{"formula": "HfFeS₂", "sg": "No. 162", "xc": "AM05", "remark": "not the ground state; doubtful: it includes the strain energy of another functional's geometry", "energy of mixing from HfS and FeS in the P63/mmc structure [meV/atom]": 104.8}